Calculated properties

Ag₂BiAsO₆ (C2, no. 5), -1.2% uniaxial strain along [100] by r2SCAN meta-GGA → lowest zone-centre optic mode frequency (negative when imaginary) 63.71 1/cm
Sc₆O (P3̄1m, no. 162), at 2 GPa by r2SCAN meta-GGA → lowest zone-centre optic mode frequency (negative when imaginary) 154.2 1/cm
TiZrCGe (P6̄m2, no. 187) by HSE06 hybrid DFT → lowest zone-centre optic mode frequency (negative when imaginary) 89.69 1/cm
PbGe₉ (R3m, no. 160) by r2SCAN meta-GGA → lowest zone-centre optic mode frequency (negative when imaginary) 31.56 1/cm